{"compound": "BiGa₅Ag", "space_group": "P4/mmm", "method": "r2SCAN meta-GGA", "plasma frequency [eV]": 7.94, "rms Fermi velocity [×10⁵ m/s]": 11.7, "resistivity times mean free path [×10⁻¹⁶ Ω m²]": 9.53, "lowest plasma frequency [eV]": 7.78, "highest plasma frequency [eV]": 8.26, "resistivity times mean free path along best axis [×10⁻¹⁶ Ω m²]": 8.80}
{"compound": "GaPt₈Ca₃", "space_group": "R3m", "method": "r2SCAN meta-GGA", "plasma frequency [eV]": 3.75, "rms Fermi velocity [×10⁵ m/s]": 4.86, "resistivity times mean free path [×10⁻¹⁶ Ω m²]": 18.2, "lowest plasma frequency [eV]": 3.57, "highest plasma frequency [eV]": 3.84, "resistivity times mean free path along best axis [×10⁻¹⁶ Ω m²]": 17.3}
{"compound": "Rh4Cu15Au", "space_group": "P4/mmm", "method": "r2SCAN meta-GGA", "plasma frequency [eV]": 4.38, "rms Fermi velocity [×10⁵ m/s]": 3.80, "resistivity times mean free path [×10⁻¹⁶ Ω m²]": 10.9, "lowest plasma frequency [eV]": 4.10, "highest plasma frequency [eV]": 4.51, "resistivity times mean free path along best axis [×10⁻¹⁶ Ω m²]": 10.1}
{"compound": "Y₄Se₇", "space_group": "P-42m", "method": "r2SCAN meta-GGA", "plasma frequency [eV]": 4.02, "rms Fermi velocity [×10⁵ m/s]": 11.5, "resistivity times mean free path [×10⁻¹⁶ Ω m²]": 37.3, "lowest plasma frequency [eV]": 0.74, "highest plasma frequency [eV]": 4.90, "resistivity times mean free path along best axis [×10⁻¹⁶ Ω m²]": 25.5}
{"compound": "InAg₂Sr₂", "space_group": "P4/mbm", "method": "r2SCAN meta-GGA", "plasma frequency [eV]": 4.21, "rms Fermi velocity [×10⁵ m/s]": 5.71, "resistivity times mean free path [×10⁻¹⁶ Ω m²]": 17.6, "lowest plasma frequency [eV]": 4.12, "highest plasma frequency [eV]": 4.38, "resistivity times mean free path along best axis [×10⁻¹⁶ Ω m²]": 15.9}
{"compound": "GaPdSc₂", "space_group": "P4/mmm", "method": "r2SCAN meta-GGA", "plasma frequency [eV]": 4.25, "rms Fermi velocity [×10⁵ m/s]": 5.21, "resistivity times mean free path [×10⁻¹⁶ Ω m²]": 15.0, "lowest plasma frequency [eV]": 3.89, "highest plasma frequency [eV]": 4.41, "resistivity times mean free path along best axis [×10⁻¹⁶ Ω m²]": 13.8}
{"compound": "RuV", "space_group": "Pmma", "method": "r2SCAN meta-GGA", "plasma frequency [eV]": 2.76, "rms Fermi velocity [×10⁵ m/s]": 3.05, "resistivity times mean free path [×10⁻¹⁶ Ω m²]": 22.3, "lowest plasma frequency [eV]": 1.85, "highest plasma frequency [eV]": 3.39, "resistivity times mean free path along best axis [×10⁻¹⁶ Ω m²]": 14.9}
{"compound": "Ag₂Ca₅", "space_group": "C2/c", "method": "r2SCAN meta-GGA", "plasma frequency [eV]": 3.17, "rms Fermi velocity [×10⁵ m/s]": 3.98, "resistivity times mean free path [×10⁻¹⁶ Ω m²]": 20.8, "lowest plasma frequency [eV]": 3.05, "highest plasma frequency [eV]": 3.31, "resistivity times mean free path along best axis [×10⁻¹⁶ Ω m²]": 19.3}
{"compound": "ZnIrRh₁₄", "space_group": "Amm2", "method": "r2SCAN meta-GGA", "plasma frequency [eV]": 5.01, "rms Fermi velocity [×10⁵ m/s]": 3.29, "resistivity times mean free path [×10⁻¹⁶ Ω m²]": 7.10, "lowest plasma frequency [eV]": 4.20, "highest plasma frequency [eV]": 5.39, "resistivity times mean free path along best axis [×10⁻¹⁶ Ω m²]": 6.23}
{"compound": "La2Rh4SnGe3", "space_group": "P-4m2", "method": "r2SCAN meta-GGA", "plasma frequency [eV]": 4.02, "rms Fermi velocity [×10⁵ m/s]": 4.62, "resistivity times mean free path [×10⁻¹⁶ Ω m²]": 14.8, "lowest plasma frequency [eV]": 2.62, "highest plasma frequency [eV]": 4.57, "resistivity times mean free path along best axis [×10⁻¹⁶ Ω m²]": 11.5}
{"compound": "Co₈Y₃La", "space_group": "R3m", "method": "r2SCAN meta-GGA", "plasma frequency [eV]": 2.45, "rms Fermi velocity [×10⁵ m/s]": 2.44, "resistivity times mean free path [×10⁻¹⁶ Ω m²]": 24.5, "lowest plasma frequency [eV]": 2.14, "highest plasma frequency [eV]": 2.60, "resistivity times mean free path along best axis [×10⁻¹⁶ Ω m²]": 21.9}
{"compound": "Ga₅Ag₃", "space_group": "Pmm2", "method": "r2SCAN meta-GGA", "plasma frequency [eV]": 7.76, "rms Fermi velocity [×10⁵ m/s]": 10.9, "resistivity times mean free path [×10⁻¹⁶ Ω m²]": 9.57, "lowest plasma frequency [eV]": 6.68, "highest plasma frequency [eV]": 8.39, "resistivity times mean free path along best axis [×10⁻¹⁶ Ω m²]": 8.48}
{"compound": "ZrNiRhIr", "space_group": "Pmmm", "method": "r2SCAN meta-GGA", "plasma frequency [eV]": 5.06, "rms Fermi velocity [×10⁵ m/s]": 4.17, "resistivity times mean free path [×10⁻¹⁶ Ω m²]": 8.97, "lowest plasma frequency [eV]": 4.57, "highest plasma frequency [eV]": 5.50, "resistivity times mean free path along best axis [×10⁻¹⁶ Ω m²]": 7.28}
{"compound": "Ru₂ThGe₂", "space_group": "I4/mmm", "method": "r2SCAN meta-GGA", "plasma frequency [eV]": 4.34, "rms Fermi velocity [×10⁵ m/s]": 5.42, "resistivity times mean free path [×10⁻¹⁶ Ω m²]": 15.2, "lowest plasma frequency [eV]": 3.34, "highest plasma frequency [eV]": 5.84, "resistivity times mean free path along best axis [×10⁻¹⁶ Ω m²]": 9.10}
{"compound": "Al₂CuRh₄Mn", "space_group": "P4/mmm", "method": "r2SCAN meta-GGA", "plasma frequency [eV]": 4.15, "rms Fermi velocity [×10⁵ m/s]": 3.96, "resistivity times mean free path [×10⁻¹⁶ Ω m²]": 12.6, "lowest plasma frequency [eV]": 3.96, "highest plasma frequency [eV]": 4.25, "resistivity times mean free path along best axis [×10⁻¹⁶ Ω m²]": 12.0}
{"compound": "AlCr₄Ti", "space_group": "F-43m", "method": "r2SCAN meta-GGA", "plasma frequency [eV]": 4.08, "rms Fermi velocity [×10⁵ m/s]": 3.26, "resistivity times mean free path [×10⁻¹⁶ Ω m²]": 10.6}